First-principles data

Ba₄YBi₂TaO₁₂ (space group P2/m, No. 10), gap: HSE06, wavelength: 589, thickness: 500
functional: r²SCAN with independent particles and HSE06's gap
polarization-dependent absorption edge shift: 1.15 eV
abs. coeff. (589 nm): 0.00 per μm
maximum theoretical power conversion efficiency (PCE) of a solar absorber layer 500 nm thick: 5.6 %
IPA optical dielectric constant: 4.71